First-principles data

At the PBEsol+DMFT level, 1T-vanadium disulfide (VS2) in P-3m1, no. 164 (under 1.5 GPa) shows an electronic heat capacity coefficient of 7.134 mJ/(mol K²).

At the PBEsol+DMFT level, tetragonal Mn₂Al in I4/mcm, no. 140 (remark: not the ground state) shows an electronic heat capacity coefficient of 14.730 mJ/(mol K²).

According to PBEsol+DMFT, Ir8Rh2Co in C2/m has an electronic heat capacity coefficient of 35.85 mJ/(mol K²).

At the PBEsol+DMFT level, tetragonal NiCoSn₄ in I422, no. 97 shows an electronic heat capacity coefficient of 7.278 mJ/(mol K²).

According to PBEsol+DMFT, monoclinic HfMoTe₄ in P2, no. 3 has an electronic heat capacity coefficient of 10.392 mJ/(mol K²).

According to PBEsol+DMFT, monoclinic NiAg₂CuO₄ in P2/m, no. 10 (under biaxial strain of -1% in the (001) plane) has an electronic heat capacity coefficient of 15.336 mJ/(mol K²).

According to PBEsol+DMFT, cubic Co₈N in Fm-3m, no. 225 (+1.5% shear, axes [001] and [110]) has an electronic heat capacity coefficient of 151.11 mJ/(mol K²).

At the PBEsol+DMFT level, the (111) surface of La6NiSn2 in Fm-3m (5.9 Å film) shows an electronic heat capacity coefficient of 55.674 mJ/(mol K²).

According to PBEsol+DMFT, tetragonal MoWCoNi₄Cu in I4mm, no. 107 has an electronic heat capacity coefficient of 52.072 mJ/(mol K²).

According to PBEsol+DMFT, orthorhombic Fe₂PdAl₂B₂ in Cmmm, no. 65 (under biaxial strain of -1.6% in the (001) plane) has an electronic heat capacity coefficient of 34.125 mJ/(mol K²).

According to PBEsol+DMFT, the (110) surface of tetragonal ordered W₀.₅Mo₀.₅Ge₂ in P4/mmm, no. 123 (4.7 Å thick film) has an electronic heat capacity coefficient of 6.072 mJ/(mol K²).

At the PBEsol+DMFT level, orthorhombic SrRuS₃ in Pnma, no. 62 shows an electronic heat capacity coefficient of 19.920 mJ/(mol K²).

According to PBEsol+DMFT, cubic LiPd₂Sb in Fm-3m, no. 225 has an electronic heat capacity coefficient of 3.428 mJ/(mol K²).

At the PBEsol+DMFT level, the (11-20) surface of Hf2ZrNbN4 in R-3m (7.9 Å film) shows an electronic heat capacity coefficient of 9.944 mJ/(mol K²).

According to PBEsol+DMFT, CrRh3 in Pm-3m (-1% biaxial strain in the (001) plane) has an electronic heat capacity coefficient of 28.276 mJ/(mol K²).

At the PBEsol+DMFT level, tetragonal RhSn₂ in I4/mcm, no. 140 shows an electronic heat capacity coefficient of 2.853 mJ/(mol K²).